crystal	symmetry	functional	g(EF) [per eV per atom]
Sc₂Ti₄Ge₃N₃	C2/c, no. 15	r²SCAN	0.48
FeNi₄	I4/m, no. 87	r²SCAN	1.01
LaNiIn	C2/m, no. 12	r²SCAN	0.53
RhInGa₂	Cmcm, no. 63	r²SCAN	0.29
BaMgPdGa₂	Imm2, no. 44	r²SCAN	0.41
Ni4Pd	Immm	r²SCAN	1.20
MgTiPt₄Zn₂	P4/mmm, no. 123	r²SCAN	0.34
Ba₃Mg₉Zn₂	Immm, no. 71	r²SCAN	0.61